GGA-PBE predicts that ulexite (NaCaB5O6(OH)6·5H2O) has a formation energy of -1.64 eV per atom.
r2SCAN meta-GGA predicts that AlInSSe2 (Cc) has a formation energy of -0.89 eV per atom.
r²SCAN+rVV10 gives Gd5S7 (C2/m) a formation energy of -2.37 eV per atom.
GGA-PBEsol gives Pd5CuP (P4/mmm) a formation energy of -0.33 eV per atom.
r²SCAN+rVV10 predicts that Ba4NBr3 (Pmn21) has a formation energy of -1.66 eV per atom.
TPSS gives Ca5MgGe2O2 (Imm2) (remark: doubtful: it includes the strain energy of another functional's geometry) a formation energy of -1.54 eV per atom.
GGA-PBEsol gives RbCdIrBr5Cl (P1) a formation energy of -0.97 eV per atom.
r²SCAN+rVV10 gives WMo2S6 (P3m1) a formation energy of -0.96 eV per atom.